- Ge2NbSi2Ti in C2: PET-OMat-S (machine-learned potential) volume of the conventional unit cell 184.8 Å³, number of atoms in the cell 12, volume per atom 15.40 Å³